First-principles data

[r2SCAN+rVV10] SnLiRbTe₂ (C2/m): occupation n_4p per Rb atom = 6.0, rubidium 4p band centre (filled states only, valence band top at zero) = -11.51 eV, occupation n_5s per Sn atom = 1.7, tin 5s band centre (filled states only, valence band top at zero) = -6.14 eV, occupation n_5p per Sn atom = 2.2, occupation n_5s per Te atom = 1.8
[r²SCAN] KInW₂O₈ (potassium indium double tungstate) (P-3m1): occupation n_3p per K atom = 6.0, potassium 3p band centre (filled states only, valence band top at zero) = -10.69 eV, occupation n_5s per In atom = 0.4, indium 5s band centre (filled states only, valence band top at zero) = -5.58 eV, occupation n_5p per In atom = 0.7, indium 5p band centre (filled states only, valence band top at zero) = -3.80 eV
[r2SCAN+U] URb₃F₈ (I4/mmm): occupation n_2p per F atom = 5.6, fluorine 2p band centre (filled states only, valence band top at zero) = -3.26 eV
[r²SCAN] CuSr₂F₇ (C2/c): occupation n_3d per Cu atom = 8.8, copper 3d band centre (filled states only, valence band top at zero) = -2.73 eV, occupation n_2p per F atom = 5.7, fluorine 2p band centre (filled states only, valence band top at zero) = -1.94 eV
[r2SCAN+rVV10] VF₅ (vanadium(V) fluoride) (Pnma): occupation n_3d per V atom = 2.6, vanadium 3d band centre (filled states only, valence band top at zero) = -3.38 eV, occupation n_2p per F atom = 5.4, fluorine 2p band centre (filled states only, valence band top at zero) = -1.80 eV
[r2SCAN+rVV10] GaAgBa₂S₄ (P2₁/c): occupation n_4d per Ag atom = 9.8, silver 4d band centre (filled states only, valence band top at zero) = -3.19 eV, occupation n_5p per Ba atom = 6.0, barium 5p band centre (filled states only, valence band top at zero) = -12.12 eV, occupation n_4s per Ga atom = 1.0, gallium 4s band centre (filled states only, valence band top at zero) = -7.83 eV
[r²SCAN] NiMg₃Sr (Pm-3m): occupation n_3d per Ni atom = 9.2, centroid of the occupied Ni 3d PDOS (EF = 0) = -1.73 eV
[r²SCAN] Ga₃Tb₅ (I4/mcm): occupation n_5d per Tb atom = 2.0, centroid of the occupied Tb 5d PDOS (EF = 0) = -1.57 eV, occupation n_4s per Ga atom = 1.1, centroid of the occupied Ga 4s PDOS (EF = 0) = -6.24 eV, occupation n_4p per Ga atom = 2.5, centroid of the occupied Ga 4p PDOS (EF = 0) = -1.65 eV
[r²SCAN] AlPt₅Ge (P4/mmm): occupation n_4p per Ge atom = 2.9, centroid of the occupied Ge 4p PDOS (EF = 0) = -4.47 eV
[r2SCAN+rVV10] LuICl2 (C2/m): occupation n_5d per Lu atom = 1.8, occupation n_4f per Lu atom = 14, lutetium 4f band centre (filled states only, valence band top at zero) = -3.68 eV, occupation n_5p per I atom = 5.3, iodine 5p band centre (filled states only, valence band top at zero) = -0.81 eV, occupation n_3p per Cl atom = 5.4
[r²SCAN] Be₂PtZr₂ (P4/mbm): occupation n_4d per Zr atom = 2.9, centroid of the occupied Zr 4d PDOS (EF = 0) = -1.90 eV, occupation n_5d per Pt atom = 8.8, centroid of the occupied Pt 5d PDOS (EF = 0) = -3.78 eV
[r²SCAN] In₂Ni₉V (P4/mmm): occupation n_5p per In atom = 2.5, centroid of the occupied In 5p PDOS (EF = 0) = -4.06 eV
[r²SCAN] LuAsP4 (P21/m): occupation n_5d per Lu atom = 2.0, lutetium 5d band centre (filled states only, valence band top at zero) = -2.82 eV, occupation n_4f per Lu atom = 14, lutetium 4f band centre (filled states only, valence band top at zero) = -4.65 eV, occupation n_4s per As atom = 1.6, arsenic 4s band centre (filled states only, valence band top at zero) = -10.35 eV
[r2SCAN+rVV10] orpiment (As2S3) (P21/c): occupation n_4s per As atom = 1.8, arsenic 4s band centre (filled states only, valence band top at zero) = -10.06 eV, occupation n_4p per As atom = 2.7, occupation n_3p per S atom = 4.4, sulfur 3p band centre (filled states only, valence band top at zero) = -2.54 eV
[r²SCAN] Gd2Cu2O2TeS (P4mm): occupation n_5d per Gd atom = 1.4, gadolinium 5d band centre (filled states only, valence band top at zero) = -4.59 eV, occupation n_4f per Gd atom = 7.1, gadolinium 4f band centre (filled states only, valence band top at zero) = -4.94 eV, occupation n_3d per Cu atom = 9.8, copper 3d band centre (filled states only, valence band top at zero) = -2.53 eV
[r²SCAN] VNaO₂F₂ (P2₁): occupation n_3d per V atom = 2.8, vanadium 3d band centre (filled states only, valence band top at zero) = -3.27 eV, occupation n_2p per O atom = 4.7, oxygen 2p band centre (filled states only, valence band top at zero) = -1.94 eV, occupation n_2p per F atom = 5.6, fluorine 2p band centre (filled states only, valence band top at zero) = -2.94 eV
[r²SCAN] Ni₄Sc₃Si₄ (Immm): occupation n_3d per Sc atom = 1.9, centroid of the occupied Sc 3d PDOS (EF = 0) = -2.31 eV, occupation n_3d per Ni atom = 8.9, centroid of the occupied Ni 3d PDOS (EF = 0) = -2.39 eV, occupation n_3p per Si atom = 3.2, centroid of the occupied Si 3p PDOS (EF = 0) = -3.53 eV
[r²SCAN] AgYF₄ (I4₁/amd): occupation n_4d per Ag atom = 10, silver 4d band centre (filled states only, valence band top at zero) = -0.54 eV, occupation n_4d per Y atom = 0.9, yttrium 4d band centre (filled states only, valence band top at zero) = -4.99 eV, occupation n_2p per F atom = 5.6, fluorine 2p band centre (filled states only, valence band top at zero) = -4.19 eV
[r2SCAN+rVV10] ScBi₂Tl₃Te₆ (C2/m): occupation n_3d per Sc atom = 1.6, scandium 3d band centre (filled states only, valence band top at zero) = -2.28 eV, occupation n_5s per Te atom = 1.8, tellurium 5s band centre (filled states only, valence band top at zero) = -11.02 eV, occupation n_5p per Te atom = 4.4, tellurium 5p band centre (filled states only, valence band top at zero) = -2.49 eV
[r2SCAN+rVV10] C₈H₈BrNOTe (C2/c): occupation n_2p per C atom = 2.8, carbon 2p band centre (filled states only, valence band top at zero) = -4.78 eV, occupation n_1s per H atom = 0.6, hydrogen 1s band centre (filled states only, valence band top at zero) = -4.97 eV, occupation n_2p per O atom = 4.2, oxygen 2p band centre (filled states only, valence band top at zero) = -4.88 eV
[r²SCAN] MgAu6Ge (P4/mmm): occupation n_5d per Au atom = 9.7, centroid of the occupied Au 5d PDOS (EF = 0) = -4.58 eV, occupation n_4s per Ge atom = 1.8, centroid of the occupied Ge 4s PDOS (EF = 0) = -7.99 eV, occupation n_4p per Ge atom = 2.9, centroid of the occupied Ge 4p PDOS (EF = 0) = -3.85 eV
[r2SCAN+rVV10] C₂₄H₂₈Nd₂O₂₆ (P-1): occupation n_5d per Nd atom = 1.1, neodymium 5d band centre (filled states only, valence band top at zero) = -5.30 eV, occupation n_1s per H atom = 0.4, hydrogen 1s band centre (filled states only, valence band top at zero) = -7.98 eV, occupation n_2p per C atom = 2.3, carbon 2p band centre (filled states only, valence band top at zero) = -5.83 eV
[r²SCAN] In₃La₉C₂ (P-3m1): occupation n_5p per In atom = 2.3, centroid of the occupied In 5p PDOS (EF = 0) = -1.06 eV, occupation n_2p per C atom = 3.0, centroid of the occupied C 2p PDOS (EF = 0) = -2.20 eV
[r²SCAN] GaZnAg₆ (P-1): occupation n_4p per Ga atom = 2.6, centroid of the occupied Ga 4p PDOS (EF = 0) = -3.11 eV
[r2SCAN+rVV10] K₃PoF (Pm-3m): occupation n_3p per K atom = 6.0, potassium 3p band centre (filled states only, valence band top at zero) = -13.76 eV, occupation n_6p per Po atom = 5.3, polonium 6p band centre (filled states only, valence band top at zero) = -0.57 eV, occupation n_2p per F atom = 5.8, fluorine 2p band centre (filled states only, valence band top at zero) = -4.24 eV
[r²SCAN] YCmS₃ (Cmcm): occupation n_4d per Y atom = 1.7, per-atom curium 6d orbital population (occupied states) = 1.8, per-atom curium 5f orbital population (occupied states) = 7.1, center of gravity of occupied Cm 5f states relative to the valence band edge Ev = -2.72 eV, occupation n_3p per S atom = 4.7, sulfur 3p band centre (filled states only, valence band top at zero) = -2.23 eV
[r2SCAN+rVV10] C4H6O2N2 (P21/c): occupation n_2p per C atom = 2.3, carbon 2p band centre (filled states only, valence band top at zero) = -5.61 eV, occupation n_1s per H atom = 0.6, hydrogen 1s band centre (filled states only, valence band top at zero) = -5.62 eV, occupation n_2p per O atom = 4.7, oxygen 2p band centre (filled states only, valence band top at zero) = -2.77 eV
[r2SCAN+U] Ba3Mn2V4O14F2 (C2/m): occupation n_2p per O atom = 4.9, oxygen 2p band centre (filled states only, valence band top at zero) = -2.80 eV, occupation n_2p per F atom = 5.8, fluorine 2p band centre (filled states only, valence band top at zero) = -3.75 eV
[r²SCAN] SnGa₂Mg (P4/mmm): occupation n_4s per Ga atom = 1.5, centroid of the occupied Ga 4s PDOS (EF = 0) = -5.39 eV, occupation n_4p per Ga atom = 2.1, centroid of the occupied Ga 4p PDOS (EF = 0) = -3.77 eV, occupation n_5s per Sn atom = 1.5, centroid of the occupied Sn 5s PDOS (EF = 0) = -6.97 eV
[r2SCAN+rVV10] C₈H₆MoO₃ (P2₁/c): occupation n_4d per Mo atom = 5.1, molybdenum 4d band centre (filled states only, valence band top at zero) = -2.14 eV, occupation n_1s per H atom = 0.7, hydrogen 1s band centre (filled states only, valence band top at zero) = -5.74 eV, occupation n_2p per C atom = 2.6, carbon 2p band centre (filled states only, valence band top at zero) = -4.91 eV
[r²SCAN] La2Ir3AgGa4 (P-4m2): occupation n_5d per La atom = 2.0, centroid of the occupied La 5d PDOS (EF = 0) = -2.85 eV, occupation n_4f per La atom = 0.2, centroid of the occupied La 4f PDOS (EF = 0) = -1.88 eV, occupation n_5d per Ir atom = 8.1, centroid of the occupied Ir 5d PDOS (EF = 0) = -2.57 eV
[r2SCAN+rVV10] HfSc₂Cs₂Te₆ (C2/m): occupation n_5p per Cs atom = 6.0, cesium 5p band centre (filled states only, valence band top at zero) = -9.34 eV, occupation n_3d per Sc atom = 1.7, occupation n_5d per Hf atom = 2.7, occupation n_5s per Te atom = 1.8, tellurium 5s band centre (filled states only, valence band top at zero) = -10.85 eV